Calculated properties

AgZnVO4 (I-4), zinc-on-silver antisite defect, in equilibrium with the competing phases the host would decompose into / r²SCAN with HSE06 band edges (remark: further charges may be stable) / formation energy E_f of the defect with charge +1 for a Fermi level at the top of the valence band -0.93 eV / formation energy E_f of the defect with charge 0 for a Fermi level at the top of the valence band 1.90 eV
C8H7CoN3O2S2 (P-1) / r²SCAN+rVV10 / single-crystal elastic constant C11 23.3 GPa / single-crystal elastic constant C12 14.3 GPa / single-crystal elastic constant C13 11.7 GPa / single-crystal elastic constant C22 43.5 GPa / single-crystal elastic constant C23 8.3 GPa / single-crystal elastic constant C33 25.9 GPa
ZnSiAsP (I212121), cobalt incorporated on the zinc sublattice / r²SCAN with HSE06 band edges (remark: further charges may be stable) / charge-state transition level (0/−) referenced to the VBM 1.21 eV / charge-state transition level (0/−) under the CBM 0.60 eV
La2Pd3Zn (Fmmm) / r²SCAN / unscreened plasma frequency 3.53 eV / root-mean-square Fermi velocity 3.96 ×10⁵ m/s / ρ0λ product 17.0 ×10⁻¹⁶ Ω m² / lowest plasma frequency ωp 3.00 eV / Drude plasma energy (maximum over directions) 3.89 eV / product of resistivity and electron mean free path along the most favourable axis 13.5 ×10⁻¹⁶ Ω m²